Simulation summary

[r2SCAN+U] CaO13P3Ti3 (P2_1/m): net moment per formula unit = 1.0 μB
[PBE] B2Lu2Rh5 (Pbam): total magnetic moment = 0.00 μB per formula unit
[r²SCAN] Co4Se8Sn (F-43m): magnetic moment = 0.00 μB per formula unit
[PW91] rutile vanadium(IV) oxide: total magnetic moment = 1.00 μB/formula unit
[r²SCAN] Mo3N4 (P6_3/m): total magnetic moment per formula unit = 0.00 μB
[PBEsol+U] dicesium plutonium hexachloride (Cs2PuCl6) (P-3m1): total magnetic moment = 4.00 μB per formula unit
[v2-sregTM] Cl5CuFr2 (P4/mmm) (remark: another spin order may be lower): magnetic moment per formula unit = 0.7 μB
[PBEsol] LiV4S8 (P-3m1): net moment per formula unit = 0.00 μB
[r²SCAN] BaKSb (P6_3/mmc): net moment per formula unit = 0.00 μB
[r2SCAN+rVV10] C16Ca3I2 (R-3m): total magnetic moment per formula unit = 0.00 μB
[PBE] AcAlO3 (Pm-3m): magnetic moment = 0.00 μB/formula unit
[optB86b-vdW] 1T-NbTe2 (P-3m1): magnetic moment = 0.00 μB per formula unit